DFT results

| crystal | symmetry | system | method | remark | result |
|---|---|---|---|---|---|
| tetragonal UCuAsN | P4/nmm, tetragonal | - | DFT (r2SCAN) | - | C_abs/V of a small sphere in water (400–700 nm) 17 μm²/μm³; C_abs/V of a small sphere in water (700–1350 nm) 3.8 μm²/μm³ |
| orthorhombic SrCoF₄ (strontium cobalt fluoride) | Ama2, orthorhombic | - | r²SCAN+U | - | distance to the convex hull 70 meV atom⁻¹; calculated density 4.33 g/cm3 |
| orthorhombic Au₃Sb₂ (gold antimonide) | Pbam, orthorhombic | - | DFT (LDA) | doubtful: it includes the strain energy of another functional's geometry | heat of formation 0.07 eV/atom |
| MgSiN₂(010) covered by Ni(001) | - | - | r²SCAN+rVV10 with HSE06 band edges | - | electron Schottky barrier 3.10 eV |
| orthorhombic Zr-Au-Zn compound ZrAu₆Zn₅ | Cmmm, orthorhombic | - | DFT (r2SCAN) | - | first-neighbor distance r(Au–Zn) 2.68 Å; first-neighbor distance r(Zr–Au) 2.84 Å |
| tetragonal Cu₂InAlS₄ (copper indium aluminum sulfide) | I4̄2m, tetragonal | point defect Sn(In) | hybrid DFT (HSE06) | - | transition level ε(+/0) measured from the VBM 1.10 eV; transition level ε(+/0) measured down from the CBM 0.66 eV; transition level ε(0/-) measured from the VBM 1.36 eV; transition level ε(0/-) measured down from the CBM 0.40 eV |
| InGa3PSbAs2 | Pmm2 | - | HISS | - | cell volume per atom 24.5 Å^3/atom |
| tetragonal ordered MgIn₀.₂Ga₀.₈ | P4/mmm, tetragonal | - | DFT (r2SCAN) | - | gallium 4p occupation number per atom 2.8; occupied Ga 4p band center relative to the Fermi level -3.07 eV |